Simulation summary

r²SCAN+rVV10 gives ScCuGe (P-62m, hexagonal) a net magnetisation per formula unit of 0.00 Bohr magnetons.

rev-vdW-DF2 predicts that Fe4IrPdGe2 (P-4m2, tetragonal) (remark: another spin order may be lower) has a magnetic moment per formula unit of 9.13 μB.

r²SCAN gives Mn3Pt4Cu (Pmmm, orthorhombic) a net moment of 4.55 μB/formula unit.

r²SCAN+rVV10 predicts that CsThAgPo3 (Cmmm, orthorhombic) has a magnetic moment per formula unit of 0.00 μB.

r²SCAN predicts that SrAg3F6 (Cmmm, orthorhombic) has a magnetic moment of 0.00 μB per formula unit.

r²SCAN+rVV10 predicts that Ag5AlS4 (Cc, monoclinic) has a total spin moment of 0.00 μB per formula unit.

r²SCAN gives KCuAu2S2 (P21/m, monoclinic) a net moment per formula unit of 0.00 μB.

r²SCAN gives Cr3CAs (Cmcm, orthorhombic) a magnetic moment of 2.98 μB per formula unit.

r²SCAN predicts that Fe4RuSi5 (R-3m, rhombohedral) has a net magnetic moment of 0.00 μB/formula unit.

r²SCAN+U+rVV10 predicts that TiOBr (Pmmn) (remark: in its own antiferromagnetic order) has a magnetic moment of 0.00 μB per formula unit.

r²SCAN gives TmOBr (P4/mmm, tetragonal) (remark: 4f moments left out) a M_tot of 0.00 μB per formula unit.

HSE gives FeNb2TeS5 (Cm, monoclinic) (remark: another spin order may be lower) a magnetic moment of 1.61 μB per formula unit.

PBEsol+SOC predicts that Ag2UF6 (P-62m, hexagonal) (remark: another spin order may be lower) has a net magnetisation per formula unit of 1.61 Bohr magnetons.

vdW-DF3-opt2 gives Pb2TeI2 (R-3m) a net moment per formula unit of 0.00 μB.

r²SCAN predicts that Sc2Zn3In (Fmmm, orthorhombic) has a magnetic moment per formula unit of 0.7 μB.

r²SCAN gives TiW6Re3 (P4/mmm) a total spin moment per formula unit of 0.00 μB.